Within r2SCAN, Pu2Pt3Si5 in Ibam is found to have a N(E_F) of 0.49 per eV per atom.